| Formula | Symmetry | Functional | Result |
|---|---|---|---|
| marcasite-type ruthenium dinitride | - | PBEsol | unit cell volume 52.74 Å³; number of formula units Z 2 |
| Te4O4SeS3 | Cm, no. 8 | rVV10 | volume of the unit cell (Z = 2) 474.9 Å³ |
| rock-salt SrS | Fm-3m | PBE | conventional cell volume (8 atoms) 222.2 Å³ |
| La6Ni4N6Sb3P | Amm2, no. 38 | r2SCAN | volume of the unit cell (Z = 2) 708.0 Å³; volume per atom 17.70 Å³ |
| V2Ni | P42/mnm | r2SCAN | conventional cell volume (30 atoms) 365.4 Å³ |
| TlSbO3 | P-31c, no. 163 | r2SCAN+rVV10 | volume of the unit cell 344.6 Å³; number of formula units Z 4 |
| delta-Pd2Al3 | - | r2SCAN | unit-cell volume (5 atoms) 79.50 Å³ |
| Au4Pb2P3Sb | Cm | PBE | unit-cell volume (20 atoms) 481.6 Å³ |